DFT results

PET-MAD-S 1.6+D3(BJ) (machine-learned potential) gives Te$_{4}$BiAs$_{3}$Cl$_{4}$ [Cm] a formation energy from the elements of -0.5 eV per atom.